{"compound": "Pd5InSn", "space_group": "P4/mmm", "method": "DFT (r2SCAN)", "mean ε2 over 800–2500 nm (interband only, no Drude term)": 31}
{"compound": "HgIn (01-12) (R-3m)/Rb2S (111) (Fm-3m) interface, coincidence cell 2", "method": "r²SCAN+rVV10", "shortest nearest-neighbor distance across the interface [Å]": 2.64, "interfacial dipole shift [eV]": 2.59}
{"compound": "Sc3In2GaN6", "space_group": "P3m1, #156", "method": "rev-vdW-DF2", "CBM effective mass [m_e]": 0.21}
{"compound": "BiCuW2O8", "space_group": "P-1", "system": "O vacancy, site 2i at 0.5 0.73 0.92", "method": "hybrid DFT (HSE06)", "E(−/2−) - E_VBM [eV]": 1.81, "E_CBM - E(−/2−) [eV]": 0.54}
{"compound": "amorphous As30Ge30Te28Se12", "method": "r²SCAN+rVV10", "remark": "a learned potential made the glass", "mass density [g cm⁻³]": 5.063, "modulus of elasticity in tension [GPa]": 26.115, "CN_avg": 2.900, "average bond distance [Å]": 2.540, "energy of formation from the elements [eV per atom]": 0.029}
{"compound": "C22H12Cl2N2O", "space_group": "P-1, #2", "method": "r²SCAN+rVV10", "EFG tensor eigenvalue Vzz for O [×10²¹ V/m²]": -18.0, "(Vxx − Vyy)/Vzz at the O site": 0.21, "unsigned quadrupole coupling constant (QCC) of O [MHz]": 11.2, "highest NQR transition frequency for O [MHz]": 3.32}
{"compound": "Sr4NbVO8", "space_group": "Cmmm, #65", "method": "r²SCAN+U", "magnetization M [Bohr magnetons per atom]": 0.00}
{"compound": "Sr2PaScSb4", "space_group": "P2/m", "method": "r²SCAN+rVV10", "calculated min. direct gap [eV]": 0.41, "calculated fundamental gap including spin–orbit effects [eV]": 0.28}
{"compound": "Sb3AsTe6 (1 0 -2)", "space_group": "P2_1/m, #11", "system": "Te-terminated, with Te and Te beneath", "method": "r²SCAN+rVV10", "surface energy [J m⁻²]": 0.18}
{"compound": "zirconium silicon sulfide", "space_group": "P4/nmm, #129", "method": "DFT (r2SCAN)", "magnetization M [Bohr magnetons per atom]": 0.00}
{"compound": "Hf2IrCo2", "system": "(100)-oriented film, about 10 Å thick (on the ordered crystal's own axes)", "method": "HSEsol", "near-Fermi-level density of states (DOS, window half-width ≈ 0.2 eV) [states/eV per atom]": 0.447, "spin polarization near EF [%]": 15.85, "largest on-site spin moment [Bohr magnetons]": 2.099}
{"compound": "Sn(100) on TiC(110) (rock salt structure)", "method": "r²SCAN+rVV10", "interfacial distance [Å]": 1.97}